DFT results

According to r²SCAN, CuRhIrS4 in #74 has an elastic tensor component C11 of 173 GPa, an elastic tensor component C12 of 91.8 GPa, an elastic tensor component C13 of 92.5 GPa, an elastic tensor component C22 of 200 GPa, an elastic tensor component C23 of 88.6 GPa and an elastic tensor component C33 of 186 GPa.
At the r2SCAN+U level, Cu2CoMn3(PO4)6 in P1 shows an elastic tensor component C11 of 211 GPa, an elastic tensor component C12 of 124 GPa, an elastic tensor component C13 of 92.6 GPa, an elastic tensor component C22 of 204 GPa, an elastic tensor component C23 of 103 GPa and an elastic tensor component C33 of 209 GPa.
At the r²SCAN level, Ti4C2SbP in #187 shows an elastic tensor component C11 of 266 GPa, an elastic tensor component C12 of 128 GPa, an elastic tensor component C13 of 99.4 GPa, an elastic tensor component C33 of 313 GPa and an elastic tensor component C44 of 122 GPa.
According to r2SCAN+rVV10, Tm(OH)2Cl in #62 has an elastic tensor component C44 of 59.3 GPa, an elastic tensor component C55 of 23.6 GPa and an elastic tensor component C66 of 34.9 GPa.
According to r²SCAN, Cu2MgF8 in P21/c has an elastic tensor component C46 of 3.2 GPa.
According to r²SCAN, Y2PdZn3 in #25 has an elastic tensor component C11 of 88.2 GPa, an elastic tensor component C12 of 53.2 GPa, an elastic tensor component C13 of 61.9 GPa, an elastic tensor component C22 of 145 GPa, an elastic tensor component C23 of 70.8 GPa and an elastic tensor component C33 of 144 GPa.
According to r2SCAN+rVV10, Nb2PtSe2S4 in #12 has an elastic tensor component C11 of 42.2 GPa, an elastic tensor component C12 of 11.9 GPa, an elastic tensor component C13 of 16.6 GPa, an elastic tensor component C22 of 170 GPa, an elastic tensor component C23 of 31.0 GPa and an elastic tensor component C33 of 167 GPa.
At the r²SCAN level, MgPdSn4 in #140 shows an elastic tensor component C11 of 102 GPa, an elastic tensor component C12 of 32.5 GPa, an elastic tensor component C13 of 44.4 GPa, an elastic tensor component C33 of 64.4 GPa, an elastic tensor component C44 of 4.0 GPa and an elastic tensor component C66 of 30.9 GPa.
At the r2SCAN+rVV10 level, C10H8N2O6V2Zn in #2 shows an elastic tensor component C24 of 4.0 GPa, an elastic tensor component C25 of 4.9 GPa, an elastic tensor component C26 of -3.8 GPa, an elastic tensor component C34 of -1.0 GPa, an elastic tensor component C35 of 7.5 GPa and an elastic tensor component C36 of 4.7 GPa.
According to r²SCAN, SrNiIn6 in #123 has an elastic tensor component C11 of 87.7 GPa, an elastic tensor component C12 of 30.0 GPa, an elastic tensor component C13 of 43.9 GPa, an elastic tensor component C33 of 83.8 GPa, an elastic tensor component C44 of 25.7 GPa and an elastic tensor component C66 of 29.2 GPa.
According to r²SCAN, Ho2Sn2O7 in #227 has an elastic tensor component C11 of 346 GPa, an elastic tensor component C12 of 114 GPa and an elastic tensor component C44 of 98.5 GPa.
According to r²SCAN, ErS2 in #14 has an elastic tensor component C46 of 2.4 GPa.
At the r²SCAN level, InAl3N4 in #8 shows an elastic tensor component C44 of 98.4 GPa, an elastic tensor component C55 of 108 GPa, an elastic tensor component C66 of 95.9 GPa, an elastic tensor component C15 of 20.3 GPa, an elastic tensor component C25 of -9.5 GPa and an elastic tensor component C35 of -6.8 GPa.
At the r²SCAN level, MgIn3 in #221 shows an elastic tensor component C11 of 64.0 GPa, an elastic tensor component C12 of 36.4 GPa and an elastic tensor component C44 of 10.0 GPa.
At the r²SCAN level, GdRuO3 in #62 shows an elastic tensor component C44 of 48.0 GPa, an elastic tensor component C55 of 105 GPa and an elastic tensor component C66 of 86.2 GPa.
According to r²SCAN, FeNiAs in Pm has an elastic tensor component C44 of 38.3 GPa, an elastic tensor component C55 of 61.8 GPa, an elastic tensor component C66 of 52.3 GPa, an elastic tensor component C15 of -5.1 GPa, an elastic tensor component C25 of -0.7 GPa and an elastic tensor component C35 of -1.4 GPa.